First-principles data

[r²SCAN] monoclinic Ba2CeYO6 (space group P21/c): unit-cell volume = 336.4 Å³, number of formula units Z = 2
[HSE] tetragonal ScAg2Si2 (space group I4/mmm): volume of the conventional unit cell (10 atoms) = 174.6 Å³, volume per atom = 17.46 Å³
[r²SCAN] monoclinic Pd7SnPb7 (space group Pm): unit cell volume = 330.0 Å³, number of formula units Z = 1, volume per atom = 22.00 Å³
[r²SCAN] trigonal Ti9Si2C8 (space group P-3m1): conventional cell volume (Z = 1) = 211.1 Å³, volume per atom = 11.11 Å³
[HSE] CuCrO2 (space group R-3m): unit cell volume (hexagonal axes) = 131.2 Å³, number of atoms in the cell = 12
[GGA-PBE] tetragonal vanadium(IV) oxide (space group I41/amd): unit cell volume (12 atoms) = 132.1 Å³, volume per atom = 11.01 Å³
[r²SCAN] orthorhombic Ba2SiO4 (space group Pnma): cell volume V (28 atoms) = 447.7 Å³, volume per atom = 15.99 Å³
[PET-OMat-S (machine-learned potential)] tetragonal Fe7Ir3PdNi3 (space group P4mm): volume of the unit cell (14 atoms) = 171.8 Å³
[MACE-MPA-0 (machine-learned potential)] Pd5CoSi2Ge (space group Pm): unit-cell volume (Z = 1) = 127.7 Å³
[r²SCAN] Al2Si2Te7 (space group C2): cell volume V (Z = 2) = 740.5 Å³
[HSE] GaNbO4 (space group C2/m): cell volume V = 297.1 Å³, number of atoms in the cell = 24
[MACE-MPA-0 (machine-learned potential)] Cr2MoO9 (space group P4/mmm): cell volume = 163.3 Å³, number of atoms in the cell = 12
[MACE-MPA-0 (machine-learned potential)] orthorhombic Zr2TaN3 (space group Immm): conventional cell volume = 140.9 Å³, number of atoms in the cell = 12
[SevenNet-0+D3(BJ) (machine-learned potential)] InTe (space group C2/m) (remark: doubtful: it relaxed to a cell whose proportions differ from the given one's by over 8%): volume of the conventional unit cell (8 atoms) = 234.7 Å³
[GGA-PBEsol] cubic YAu5 (space group F-43m): cell volume V = 453.9 Å³, number of formula units Z = 4, volume per atom = 18.91 Å³
[r²SCAN] alpha-SrSiO3 (space group C2/c): unit-cell volume (Z = 12) = 897.4 Å³